First-principles data

Crystal & Space group & Case & experiment & Functional & Remark & Highest phonon wavenumber at q = 0 (without LO–TO splitting) [cm^-1] \\
\hline
Rb3TeF & Pm-3m, cubic & +1% biaxial strain in the (001) plane & - & PET-OMAD-S (machine-learned potential) & without LO-TO splitting & 182 \\
γ-indium monoselenide & - & - & highest zone-centre phonon 225 cm⁻¹ (γ (3R), single crystal, A1 nonpolar mode, Raman scattering) & CHGNet 0.3.0+D3(BJ) (machine-learned potential) & without LO-TO splitting & 166 \\